HSE06 gives Sc<sub>3</sub>Ga<sub>2</sub>Al<sub>2</sub>N<sub>7</sub> [R-3m] a conventional cell volume (hexagonal axes) of 413.9 Å³ and a number of atoms in the cell of 42.